{"compound": "Ga5Al6SbAs10", "space_group": "Imm2", "method": "DFT-HSE06", "total spin moment [μB per formula unit]": 0.00}
{"compound": "Mg3ZnV2O8", "space_group": "R-3m", "method": "BEEF-vdW", "remark": "another spin order may be lower", "total spin moment [μB per formula unit]": 2.00}